Calculations on calomel (HgCl) with r²SCAN+D3(BJ) yield a unit-cell volume of 217.9 Å³ and a number of atoms in the cell of 8.
Calculations on KMo2SbO8 (P-1, triclinic) with DFT-r2SCAN yield a conventional cell volume (24 atoms) of 372.2 Å³.
Calculations on PtPb4 (Ccce) with DFT-PBEsol yield a unit-cell volume (Z = 4) of 536.1 Å³.
Calculations on C6H22Br4N2Sn (P-1, triclinic) with PET-MAD-S 1.6+D3(BJ) (machine-learned potential) yield a volume of the conventional unit cell of 396.1 Å³ and a number of formula units Z of 1.
With DFT-PBEsol, we obtain for YLuAgO2 (I4mm) a cell volume of 171.1 Å³ and a number of formula units Z of 2.
With DFT-r2SCAN, we obtain for the magnesium hafnium titanium nitride Mg2HfTiN4 (Cm, monoclinic) a cell volume V of 168.5 Å³ and a number of formula units Z of 2.
Calculations on rhombohedral Sb (R-3m) with r²SCAN+D3(BJ) yield a unit cell volume (hexagonal axes, 6 atoms) of 182.9 Å³.
With DFT-r2SCAN, we obtain for alpha-quartz SiO2 (P3121, trigonal) a volume of the conventional unit cell of 113.9 Å³ and a number of formula units Z of 3.